DFT results

We ran r2SCAN+rVV10 on Ba2Se3 (Cmc21) and found that its constant-volume heat capacity at 50 K is 68.5 J/(mol K), its constant-volume heat capacity at 100 K is 103.0 J/(mol K), its constant-volume heat capacity at 200 K is 118.5 J/(mol K), its constant-volume heat capacity at 298 K is 122.0 J/(mol K), its constant-volume heat capacity at 600 K is 124.0 J/(mol K) and its constant-volume heat capacity at 1000 K is 124.5 J/(mol K). When Ga$_4$As$_3$P (#215) is calculated with r2SCAN meta-GGA, the constant-volume heat capacity at 50 K is 48.0 J/(mol K), the constant-volume heat capacity at 100 K is 108.8 J/(mol K), the constant-volume heat capacity at 200 K is 165.6 J/(mol K), the constant-volume heat capacity at 298 K is 182.4 J/(mol K), the constant-volume heat capacity at 600 K is 195.2 J/(mol K) and the constant-volume heat capacity at 1000 K is 197.6 J/(mol K). When silver scandium gallium selenide (Ag2ScGaSe4) (I-4) is calculated with r2SCAN+rVV10, the constant-volume heat capacity at 50 K is 84.8 J/(mol K), the constant-volume heat capacity at 100 K is 140.0 J/(mol K), the constant-volume heat capacity at 200 K is 179.2 J/(mol K), the constant-volume heat capacity at 298 K is 189.6 J/(mol K), the constant-volume heat capacity at 600 K is 196.8 J/(mol K) and the constant-volume heat capacity at 1000 K is 198.4 J/(mol K). We ran r2SCAN meta-GGA on enargite-type copper thiophosphate (Cu3PS4) and found that its constant-volume heat capacity at 50 K is 46.4 J/(mol K), its constant-volume heat capacity at 100 K is 99.2 J/(mol K), its constant-volume heat capacity at 200 K is 155.2 J/(mol K), its constant-volume heat capacity at 298 K is 176.0 J/(mol K), its constant-volume heat capacity at 600 K is 192.8 J/(mol K) and its constant-volume heat capacity at 1000 K is 196.8 J/(mol K).